DFT results

C$_8$H$_{20}$Cl$_4$N$_2$Pb in No. 14, sulfur substituting for chlorine, 4e (0.04, 0.69, 0.22), μ$_i$ from equilibrium with the host's decomposition phases by r²SCAN+rVV10 with HSE06 band edges (remark: further charges may be stable; By its imaginary polar vibration the perfect crystal would distort at 0 K, and these numbers are for the undistorted form) => ΔH$_f$ (E$_F$ = E$_{VBM}$ + E$_g$/2) 0.47 eV
MoLaN$_3$ in No. 40 by evGW0@r²SCAN => calculated smallest direct gap 1.996 eV, median optical transition energy E$_{med}$ 6.080 eV
beta-CeKF$_4$ by r²SCAN+U => average Bader volume of K 18.5 Å^3, average Bader volume of Ce 16.6 Å^3, average Bader volume of F 14.4 Å^3
CrBa$_2$SbO$_6$ in No. 225, -0.75% (111) biaxial strain by r²SCAN => atomic volume 13.0 Å3/atom
Cu$_{10}$MgY in No. 160, (0001) slab by r²SCAN => specific surface energy 1.41 J m-2
Al$_2$KBr$_7$ in No. 14 by r²SCAN+rVV10 => elastic tensor component C$_{46}$ -0.9 GPa
CdCrO$_6$I in No. 149 by r²SCAN => cell parameter a 5.112 angstrom, c-axis lattice parameter 4.836 angstrom, ρ$_{calc}$ 5.877 g/cc, ⟨d$_{NN}$⟩ 1.947 angstrom
C$_9$H$_3$F$_5$O$_2$ in No. 2 by r²SCAN+rVV10 => calculated bandgap energy 2.81 eV
Ta(110)/β-gallia-type Al$_2$O$_3$(100) by r²SCAN+rVV10 => interface spacing 2.43 angstrom
Li3IrF7 in Cm by HSE => calculated bandgap energy 2.12 eV
ZnPdPt2O6 in Cmmm, at 600 K by r²SCAN => 50% thermal conductivity accumulation frequency at 100 nm grain size 116 cm-1, 90% thermal conductivity accumulation frequency at 100 nm grain size 409 cm-1
Al$_2$CuZr$_8$ in No. 123 by r²SCAN => Re ε$_r$ at 633 nm wavelength -2.2, ε″(633 nm) 24